Computed values

cubic C(111)/CuCrO₂(11̄02) was studied in r2SCAN+rVV10, where its minimum distance across the interface d_min equals 1.45 Å.
Within r2SCAN+rVV10, Ti₂AlN(0001)/AlN(101̄0) is found to have a minimum distance across the interface d_min of 2.02 Å and an interface dipole potential step ΔV of 1.08 eV.